Crystal; Space group; Method; Result
Sc3Ni2Ga7; Cmmm; r²SCAN; "convex hull distance ΔE_hull 52 meV atom⁻¹; cohesive energy (E_coh) 4.02 eV/atom; total density of states (TDOS) at E_F 0.45 per eV per atom; γ_bare 12.6 mJ/(mol K²); calculated density 6.18 g/cm^3"
CaRu3B2; P6/mmm; r²SCAN; "convex hull distance ΔE_hull 59 meV atom⁻¹; cohesive energy (E_coh) 5.85 eV/atom; total density of states (TDOS) at E_F 0.66 per eV per atom; γ_bare 9.36 mJ/(mol K²); calculated density 7.66 g/cm^3"
AgBiSn2S4; P2/m; r²SCAN; "convex hull distance ΔE_hull 86 meV atom⁻¹; cohesive energy (E_coh) 3.26 eV/atom; total density of states (TDOS) at E_F 0.06 per eV per atom; γ_bare 1.20 mJ/(mol K²); calculated density 6.07 g/cm^3; ΔE_f with SOC -0.291 eV/atom"
MgAu2Al; Fm-3m; r²SCAN; "convex hull distance ΔE_hull 47 meV atom⁻¹; cohesive energy (E_coh) 3.52 eV/atom; total density of states (TDOS) at E_F 0.25 per eV per atom; γ_bare 2.36 mJ/(mol K²); calculated density 11.1 g/cm^3; ΔE_f with SOC -0.500 eV/atom"
TiCoPtGa; F-43m; r²SCAN; "convex hull distance ΔE_hull 0.0 meV atom⁻¹; cohesive energy (E_coh) 5.21 eV/atom; total density of states (TDOS) at E_F 0.18 per eV per atom; γ_bare 1.68 mJ/(mol K²); calculated density 11.03 g/cm^3; ΔE_f with SOC -0.718 eV/atom"
Hf4TaRu5; P4/mmm; r²SCAN; "convex hull distance ΔE_hull 17 meV atom⁻¹; cohesive energy (E_coh) 7.25 eV/atom; total density of states (TDOS) at E_F 0.38 per eV per atom; γ_bare 8.9 mJ/(mol K²); calculated density 14.01 g/cm^3; ΔE_f with SOC -0.770 eV/atom"
La3Pd4P4; Immm; r²SCAN; "convex hull distance ΔE_hull 39 meV atom⁻¹; cohesive energy (E_coh) 5.06 eV/atom; total density of states (TDOS) at E_F 0.34 per eV per atom; γ_bare 8.8 mJ/(mol K²); calculated density 7.45 g/cm^3"
La2Zn5Pb; Cmcm; r²SCAN; "convex hull distance ΔE_hull 8 meV atom⁻¹; cohesive energy (E_coh) 2.73 eV/atom; total density of states (TDOS) at E_F 0.46 per eV per atom; γ_bare 8.64 mJ/(mol K²); calculated density 7.68 g/cm^3; ΔE_f with SOC -0.480 eV/atom"
Ba4Zn2Si21; Ama2; r²SCAN; "convex hull distance ΔE_hull 5 meV atom⁻¹; cohesive energy (E_coh) 4.26 eV/atom; total density of states (TDOS) at E_F 0.46 per eV per atom; γ_bare 28.9 mJ/(mol K²); calculated density 3.75 g/cm^3"
Sc8CAs3Se3; R-3m; r²SCAN; "convex hull distance ΔE_hull 59 meV atom⁻¹; cohesive energy (E_coh) 5.21 eV/atom; total density of states (TDOS) at E_F 0.66 per eV per atom; γ_bare 23.2 mJ/(mol K²); calculated density 4.42 g/cm^3"
MnPd2Sn4; R-3m; r²SCAN; "convex hull distance ΔE_hull 12 meV atom⁻¹; cohesive energy (E_coh) 3.79 eV/atom; total density of states (TDOS) at E_F 0.35 per eV per atom; γ_bare 5.81 mJ/(mol K²); calculated density 8.15 g/cm^3; ΔE_f with SOC -0.294 eV/atom"
LaZrPd2Sb2; P-3m1; r²SCAN; "convex hull distance ΔE_hull 44 meV atom⁻¹; cohesive energy (E_coh) 4.84 eV/atom; total density of states (TDOS) at E_F 0.21 per eV per atom; γ_bare 3.00 mJ/(mol K²); calculated density 8.38 g/cm^3; ΔE_f with SOC -1.016 eV/atom"